Calculated properties

r2SCAN+rVV10 run on PtSc7Br12 (space group R-3, No. 148) finished: average Bader charge of Pt = -2.91 e, average Bader charge of Sc = 1.69 e, average Bader charge of Br = -0.74 e
DFT-r2SCAN run on yttrium dicarbide in contact with germanium(110) finished: interfacial energy γ = -0.24 J m⁻²
DFT-HSE06 run on CoNiCu2 (space group I-4m2) (remark: doubtful: the cells may be in different spin or electronic states, so their differences needn't come from the stated change) finished: lowest q = 0 optical phonon frequency ν_opt (minus sign if imaginary) = 160.1 1/cm
r2SCAN with HSE06 band edges run on norsethite BaMg(CO3)2 (space group R-3c, No. 167), O-site Cl (ClO), in the growth that favours it most (remark: further charges may be stable) finished: defect formation enthalpy with the Fermi energy at midgap = 3.20 eV